Computed values

potassium hexachlorostannate (K2SnCl6) in R-3 / r2SCAN+rVV10 / ΔH_f -1.79 eV per atom; vs measured: K2SnCl6 (Fm-3m): formation enthalpy -1518 kJ/mol (single crystal, 298 K)
CsYO2 in R-3m / PBE / ΔH_f -2.62 eV per atom
ScTa2C2 in R-3m / r²SCAN / ΔH_f -0.75 eV per atom
cesium cyanate (CsOCN) in Ima2 / r²SCAN / ΔH_f -1.09 eV per atom
Ba2FeAlO6 in P63mc / r2SCAN+U / ΔH_f -2.56 eV per atom
BaZnGe2Se6 in P1 / PBEsol / ΔH_f -0.71 eV per atom
zinc titanium nitride (ZnTiN2) in Pmc2_1 / r²SCAN / ΔH_f -1.06 eV per atom
FeCuSi4 in R-3m / r²SCAN / ΔH_f -0.03 eV per atom
beta-tin selenide in Cmcm / r2SCAN+rVV10 / ΔH_f -0.46 eV per atom; vs measured: formation enthalpy -94.5 kJ/mol (β, 298 K)
ScBe3AlC3 in R3m / r²SCAN / ΔH_f -0.40 eV per atom
YCu2Br6 in C2/m / r2SCAN+rVV10 / ΔH_f -1.13 eV per atom
CaY3ON3 in P4/mmm / r²SCAN / ΔH_f -2.25 eV per atom
NaLi2H3 in Immm / r2SCANh / ΔH_f -0.38 eV per atom
trirutile lithium hexafluorotitanate / r2SCAN+rVV10 / ΔH_f -3.54 eV per atom
BaRh2 in Fd-3m / PBEsol / ΔH_f -0.10 eV per atom
WTiN in R3m / PBEsol / ΔH_f -0.83 eV per atom